formula, symmetry, measured, theory, remark, result
Cl3 La3 O6 W1, #176, -, r²SCAN, -, convex hull distance ΔE_hull 0.0 meV atom⁻¹; cohesive energy (E_coh) 6.35 eV/atom; D_calc 6.33 g/cm3; formation enthalpy with spin-orbit coupling -3.213 eV/atom
H5 Rb3 Zn1, #140, -, r²SCAN, -, convex hull distance ΔE_hull 0.0 meV atom⁻¹; cohesive energy (E_coh) 2.02 eV/atom; D_calc 3.05 g/cm3
NaTaSeS, P63mc, -, r²SCAN, -, convex hull distance ΔE_hull 8 meV atom⁻¹; cohesive energy (E_coh) 4.85 eV/atom; D_calc 6.92 g/cm3; formation enthalpy with spin-orbit coupling -1.220 eV/atom
Tb2GeB2O8, Pbcn, -, r²SCAN, 4f levels left out, convex hull distance ΔE_hull 0.0 meV atom⁻¹; D_calc 6.59 g/cm3
La1 O4 Sr1 V1, #9, -, r2SCAN+U, -, convex hull distance ΔE_hull 0.0 meV atom⁻¹; D_calc 5.96 g/cm3
Li5(PO4)F2, Amm2, -, r²SCAN, -, convex hull distance ΔE_hull 46 meV atom⁻¹; cohesive energy (E_coh) 4.77 eV/atom; D_calc 2.56 g/cm3
H8 Pu2 Sr1, #12, -, r²SCAN, -, convex hull distance ΔE_hull 8 meV atom⁻¹; cohesive energy (E_coh) 3.05 eV/atom; D_calc 8.06 g/cm3; formation enthalpy with spin-orbit coupling -0.595 eV/atom
Li3 Pa2 Se6 Tl1, #12, -, r2SCAN+rVV10, -, convex hull distance ΔE_hull 74 meV atom⁻¹; cohesive energy (E_coh) 4.45 eV/atom; D_calc 6.23 g/cm3; formation enthalpy with spin-orbit coupling -1.336 eV/atom
Cs1 Cu1 S2 Se1 Zr1, #63, -, r2SCAN+rVV10, -, convex hull distance ΔE_hull 15 meV atom⁻¹; cohesive energy (E_coh) 4.74 eV/atom; D_calc 4.79 g/cm3
zircon-type YPO4, -, "density = 4.307 g/cm³ (xenotime (zircon type), 299 K, X-ray density, X-ray diffraction)", r²SCAN, -, convex hull distance ΔE_hull 0.0 meV atom⁻¹; cohesive energy (E_coh) 6.45 eV/atom; D_calc 4.25 g/cm3
Ba2 Fe1 O6 Ta1, #225, -, r2SCAN+U, -, convex hull distance ΔE_hull 0.0 meV atom⁻¹; D_calc 7.54 g/cm3; formation enthalpy with spin-orbit coupling -3.001 eV/atom
Cl8 In1 Ti2, #12, -, r2SCAN+U+rVV10, -, convex hull distance ΔE_hull 181 meV atom⁻¹; D_calc 2.48 g/cm3
CaY2O4, Cmcm, -, r²SCAN, -, convex hull distance ΔE_hull 74 meV atom⁻¹; cohesive energy (E_coh) 6.71 eV/atom; D_calc 4.74 g/cm3
Cs2NaCrI6, P-3m1, -, r2SCAN+U+rVV10, -, convex hull distance ΔE_hull 16 meV atom⁻¹; D_calc 4.50 g/cm3; formation enthalpy with spin-orbit coupling -1.231 eV/atom
C7H7AgO3S, #14, -, r2SCAN+rVV10, -, convex hull distance ΔE_hull 230 meV atom⁻¹; cohesive energy (E_coh) 4.78 eV/atom; D_calc 2.46 g/cm3
C22H14N2, #2, -, r2SCAN+rVV10, -, convex hull distance ΔE_hull 356 meV atom⁻¹; cohesive energy (E_coh) 5.36 eV/atom; D_calc 1.28 g/cm3